triclinic Tl₂GeSe₃ [P-1] by Boltzmann equation in the hybrid HSE06 => HSE06-BTE average phonon linewidth normalized by frequency at 300 K 26.90 %